DFT results

- hexagonal Pm$_{2}$RhSi$_{3}$ (P6/mmm, #191): r2SCAN bulk modulus B$_{0}$ 108 GPa
- tetragonal Be$_{6}$SiC$_{4}$ (P-4m2, #115): AFQMC on cohesion (against r2SCAN) AFQMC correction to E$_{coh}$ -0.16 eV atom⁻¹
- rhombohedral ZnPtF$_{6}$ (R-3, #148), substitutional S on the F site (S$_{F}$), at the allowed chemical potentials that minimize its formation energy: r2SCAN with HSE06 band edges defect formation energy ΔH$_{D}$,q (q = +2, E$_{F}$ = E$_{V}$) 1.48 eV, defect formation energy ΔH$_{D}$,q (q = +1, E$_{F}$ = E$_{V}$) 1.65 eV, defect formation energy ΔH$_{D}$,q (q = 0, E$_{F}$ = E$_{V}$) 3.20 eV, defect formation energy ΔH$_{D}$,q (q = -1, E$_{F}$ = E$_{V}$) 6.68 eV
- trigonal Nb$_{3}$Sn$_{2}$S$_{5}$Se$_{5}$ (P3m1, #156): rVV10 electronic DOS in a window of about ±0.4 eV centered on the Fermi energy 0.441 states/eV per atom, VRH shear modulus G 24.16 GPa, VRH Young's modulus 60.69 GPa, C$_{11}$ 123.7 GPa, C$_{12}$ 31.59 GPa, C$_{13}$ 15.83 GPa
- monoclinic BaGeS$_{3}$ (P2$_{1}$/c, #14), (100) slab, terminated by S over Ba, from the bulk band edges: HSE06 conduction band minimum below the vacuum level 2.60 eV
- hexagonal Sr$_{2}$(NO$_{3}$)(OH)$_{3}$ (P-62m, #189), interstitial O (O$_{i}$), atomic chemical potentials pinned by the products of host decomposition: r2SCAN with HSE06 band edges defect formation enthalpy with the Fermi energy at midgap 1.83 eV
- zinc-blende GaAs, As on the Ga site next to substitutional O on the As site (As$_{Ga}$–O$_{As}$): r2SCAN (remark: at or just beyond a band edge in HSE06) trap level E$_{t}$ − E$_{v}$ (−/3−) 1.11 eV
- M-type hexaferrite PbFe$_{12}$O$_{19}$: B3LYP m$_{spin}$(Fe) 3.94 Bohr magnetons, m$_{spin}$(O) 0.42 Bohr magnetons
- P21/m HfSe3(001) on Fd-3m Ca2Ta2O7(110): r2SCAN+rVV10 interface separation energy 0.309 J m-2, minimum interfacial distance 2.92 angstrom, interfacial dipole -0.359 eV
- trigonal TiTaWRu$_{3}$ (P3m1, #156): PBEsol lowest zone-center optical phonon frequency (negative if imaginary) 82.87 cm⁻¹
- monoclinic PdPtBi (C2/m, #12): r2SCAN unscreened plasma energy of the conduction electrons 4.83 eV, lowest principal unscreened plasma frequency 3.97 eV, lowest plasmon energy ħω_pl 11.35 eV, plasmonic quality factor −ε$_{1}$/ε$_{2}$ at 633 nm 0.42, solar-weighted absorptance of an optically thick sample 36 %, T$_{lum}$ (film thickness 10 nm) 25 %
- tetragonal MgBeSi$_{2}$P$_{4}$ (I-4, #82), substitutional O on the P site (O$_{P}$): r2SCAN with HSE06 band edges number of singly occupied orbitals in the +1 charge state 0.00, number of singly occupied orbitals in the 0 charge state 1, number of singly occupied orbitals in the -1 charge state 0.00
- trigonal TlInSnCl$_{6}$ (P312, #149): r2SCAN+rVV10 shifted to the HSE06 gap n(0) 1.92, high-frequency relative permittivity 3.67, refractive index at a wavelength of 589 nm 1.98, birefringence in the long-wavelength limit 0.037, 589 nm birefringence 0.038, Abbe number 20
- Sr3Sc3Ge2NbO14 (P321): r2SCAN cell volume per atom 14.3 Å³ per atom
- tetragonal ZrTiAs (I4/mmm, #139): r2SCAN mean net atomic charge of Zr from Bader analysis 1.24 e, mean net atomic charge of Ti from Bader analysis 0.71 e, mean net atomic charge of As from Bader analysis -1.95 e
- rhombohedral Mg$_{2}$ScTaO$_{6}$ (R3, #146): r2SCAN high-frequency relative permittivity 4.00, lattice contribution to the static dielectric constant 13.9, RI 2.00, birefringence 0.030, normal-incidence reflectivity from ε$_{∞}$ 0.111, electronic part of the polarisability (α$_{el}$) 13.1 Å³ per formula unit